DFT results

compound	space group	theory	result
orthorhombic Ba2PdF6	Cmce	r2SCAN+rVV10	unit cell volume (36 atoms) 645.5 Å³; volume per atom 17.93 Å³
SrO2	Cmcm	BEEF-vdW	unit cell volume (Z = 4) 216.4 Å³
Mg2CoH4	Cmcm	r2SCAN meta-GGA	unit cell volume 257.0 Å³; number of formula units Z 4; volume per atom 9.180 Å³
monoclinic Hg2GaTe3Br	P21	r2SCAN+rVV10	unit cell volume (Z = 2) 464.2 Å³; volume per atom 33.16 Å³
GaBSb2	P-6m2	r2SCAN+rVV10	unit cell volume 111.7 Å³; number of formula units Z 1; volume per atom 27.92 Å³
tetragonal TaCu2	I4/mmm	EAM (force field)	unit cell volume (Z = 2) 81.02 Å³
rhombohedral Co2Ga2GeAs	R3m	r2SCAN meta-GGA	unit cell volume (hexagonal axes, Z = 3) 263.9 Å³
triclinic MgCdCoAs2O8	P1	MACE-MPA-0 (machine-learned potential)	unit cell volume 175.7 Å³; number of formula units Z 1